DFT results

Crystal, Space group, Method, Result
C14H10N4O6Zn, P-1, r2SCAN+rVV10, mean Bader atomic volume of zinc 9.1 Å3; mean Bader atomic volume of carbon 9.2 Å3; mean Bader atomic volume of oxygen 16.0 Å3; mean Bader atomic volume of nitrogen 18.2 Å3; mean Bader atomic volume of hydrogen 4.1 Å3
thorium cobalt carbide (ThCoC2), Amm2, DFT (r2SCAN), mean Bader atomic volume of thorium 19.7 Å3; mean Bader atomic volume of cobalt 12.1 Å3; mean Bader atomic volume of carbon 10.4 Å3
CaZr2Zn9 intermetallic, R-3m, DFT (r2SCAN), mean Bader atomic volume of calcium 13.7 Å3; mean Bader atomic volume of zirconium 17.1 Å3; mean Bader atomic volume of zinc 16.9 Å3
SmCuPb intermetallic, P63/mmc, DFT (r2SCAN), mean Bader atomic volume of samarium 20.3 Å3; mean Bader atomic volume of copper 18.6 Å3; mean Bader atomic volume of lead 31.8 Å3
Na3Mn2SbO6, C2/m, r2SCAN+U, mean Bader atomic volume of sodium 7.9 Å3; mean Bader atomic volume of manganese 10.2 Å3; mean Bader atomic volume of antimony 9.1 Å3; mean Bader atomic volume of oxygen 14.5 Å3
CsTl2SbCl6, R3, r2SCAN+rVV10, mean Bader atomic volume of cesium 38.0 Å3; mean Bader atomic volume of thallium 34.4 Å3; mean Bader atomic volume of antimony 20.1 Å3; mean Bader atomic volume of chlorine 34.4 Å3
lanthanum copper oxide (LaCuO3), P4/mbm, DFT (r2SCAN), mean Bader atomic volume of lanthanum 17.2 Å3; mean Bader atomic volume of copper 7.0 Å3; mean Bader atomic volume of oxygen 11.0 Å3
Sc2FeRuRh4B2, P4/mbm, DFT (r2SCAN), mean Bader atomic volume of scandium 9.7 Å3; mean Bader atomic volume of iron 11.0 Å3; mean Bader atomic volume of ruthenium 15.3 Å3; mean Bader atomic volume of rhodium 17.4 Å3; mean Bader atomic volume of boron 7.6 Å3
KCN5O3, P2/c, DFT (r2SCAN), mean Bader atomic volume of potassium 20.7 Å3; mean Bader atomic volume of carbon 5.3 Å3; mean Bader atomic volume of nitrogen 11.4 Å3; mean Bader atomic volume of oxygen 16.0 Å3
PtCu4Au intermetallic, Immm, DFT (r2SCAN), mean Bader atomic volume of platinum 18.0 Å3; mean Bader atomic volume of copper 11.0 Å3; mean Bader atomic volume of gold 17.7 Å3
La12Co5Rh intermetallic, C2/m, r2SCAN+rVV10, mean Bader atomic volume of lanthanum 32.4 Å3; mean Bader atomic volume of cobalt 24.8 Å3; mean Bader atomic volume of rhodium 30.6 Å3
strontium copper aluminum silicide (SrCuAlSi2), I-4m2, DFT (r2SCAN), mean Bader atomic volume of strontium 17.6 Å3; mean Bader atomic volume of copper 16.0 Å3; mean Bader atomic volume of aluminum 8.3 Å3; mean Bader atomic volume of silicon 25.1 Å3